We ran HSE06 on the (Be_{Ga}–Te_{Sb}) defect complex in gallium antimonide and found that its pairing energy (energy cost of separating the pair) for Be_{Ga}⁻¹ + Te_{Sb}⁺¹ ⇌ (Be_{Ga}–Te_{Sb})⁰ is 0.34 eV. When rubidium lead trichloride (#148) is calculated with r2SCAN+rVV10, the valence-band separation E_v1 − E_v2 is 0.21 eV. We ran HSE06 on CuTi2As3 (P-4m2) and found that its ΔH_f is -0.6 eV/atom. We ran r²SCAN on the 57Fe Mössbauer parameters of MgFeCoP₂ (#119) and found that its isomer shift (IS) at the Fe site relative to α-Fe is 0.20 mm/s, its QS(Fe) is -0.53 mm/s, its principal component of the electric field gradient at the iron site is -3.16 ×10²¹ V/m² and its EFG asymmetry parameter η at the Fe site is 0.00. We ran r²SCAN on La₂IrIn₈ (#123) and found that its λ_e-ph is 0.39, its percentage of the electron-phonon coupling constant λ from the three lowest branches is 17 %, its superconducting T_c is 0.14 K, its anisotropic superconducting transition temperature is 0.16 K, its McMillan T_c is 0.16 K and its Tc (Allen-Dynes) is 0.16 K. When p-type carriers in bismuth octaborate (#2) is calculated with r2SCAN with spin–orbit coupling, the thermoelectric power (TEP) at 900 K with doping of 1e+18 per cubic centimetre is 674 μV K⁻¹, the thermoelectric power (TEP) at 900 K with doping of 1e+19 per cubic centimetre is 475 μV K⁻¹, the thermoelectric power (TEP) at 900 K with doping of 1e+20 per cubic centimetre is 279 μV K⁻¹ and the thermoelectric power (TEP) at 900 K with doping of 1e+21 per cubic centimetre is 110 μV K⁻¹. When Ho₂Zn₁₇ (#166) is calculated with r²SCAN, the wavelength at the reflectance minimum is 600 nm and the R_min at the reflectivity dip is 58 %. We ran LAK on magnesium orthosilicate (#164) (ε_[11̄00] = -2.25%, uniaxial) and found that its absorption edge at α = 10 μm⁻¹ is 7.113 eV, its spectral reflectance at 589 nm is 5.680 %, its refractive index at a wavelength of 589 nm is 1.626, its extinction coefficient at 589 nm is 0.000, its refractive index at a wavelength of 193 nm is 1.858 and its extinction coefficient at 193 nm is 0.061. Measurements on unstrained Mg2SiO4 (olivine) find a refractive index of 1.651 (at 589 nm, mean index). When LaNi2Si2 (I4/mmm) is calculated with r²SCAN, the ρ is 6.38 g/cc, the energy relative to the most stable decomposition products is -8 meV atom⁻¹, the cohesive energy of the solid is 5.28 eV/atom and the D(E_F) is 0.71 per eV per atom. When lanthanum gallium garnet (#230) is calculated with r²SCAN, the four-phonon scattering fraction for heat-carrying modes at 300 K from the Boltzmann transport equation with r2SCAN is 3.0 %. When holes in In3AsSe3 (Pmn21) is calculated with r2SCAN with spin–orbit coupling (remark: The undoped crystal's own electrons and holes change the coefficient by 10 μV/K or more up to 10¹⁸ per cm³ at 600 K and up to 10¹⁹ at 900 K, and the second set's often at heavier doping and lower temperature too. Those values, of which some even have their sign reversed, hang on the gap, and on giving electrons and holes the same relaxation time. r2SCAN usually makes a gap too narrow. HSE06 gives these bands a gap of 1.01 eV), the (PF/τ)_max (300 K) is 8.0 ×10¹⁰ W/(m K² s), the (PF/τ)_max (600 K) is 15 ×10¹⁰ W/(m K² s) and the (PF/τ)_max (900 K) is 21 ×10¹⁰ W/(m K² s). When YScSe₃ (#62) (temperature: 600, bands: hse06, carriers: electrons, doping: 19) is calculated with strained cells' stresses (r2SCAN+rVV10), the longitudinal elastic constant c_l (input to AMSET) is 115 GPa.